Calculated properties

[r2SCAN] CoIr6Al [P4/mmm]: unit-cell volume = 110.4 Å³, number of atoms in the cell = 8
[SevenNet-0 (machine-learned potential)] Ba2ZrSnO6 [P4/mmm]: unit-cell volume = 150.5 Å³, number of atoms in the cell = 10